DFT results

r2SCAN+rVV10 with HSE06 band edges run on MAX-phase V2GaC (0001) on trigonal Sm2O2Se (01-11) (remark: this method failed a lab check: a barrier's change between two metals on one substrate; 4f levels left out) finished: electron barrier = 0.48 eV, hole barrier = 2.49 eV